Simulation summary

At the BEEF-vdW level, Zr4C3O (R-3m) shows a conventional cell volume (hexagonal axes, Z = 3) of 312.4 Å³ and a volume per atom of 13.02 Å³. At the r2SCAN meta-GGA level, Li<sub>2</sub>MgS<sub>3</sub>SeZr (Pm) shows a unit cell volume (Z = 1) of 149.2 Å³. According to HSE06 hybrid DFT, SrH2 (P42/mnm) has a cell volume V (6 atoms) of 119.3 Å³. According to r²SCAN+rVV10, C<sub>3</sub>NTi<sub>4</sub> (Pm-3m) has a cell volume of 79.18 Å³ and a number of atoms in the cell of 8.